First-principles data

GeNi8Sc3 (space group R3m) | r2SCAN | energy above hull (E_hull) 69 meV atom⁻¹ | cohesive energy per atom 4.85 eV/atom | density of states at the Fermi level 0.75 per eV per atom | unrenormalised electronic heat capacity coefficient 21.2 mJ/(mol K²) | mass density 7.17 g/cm^3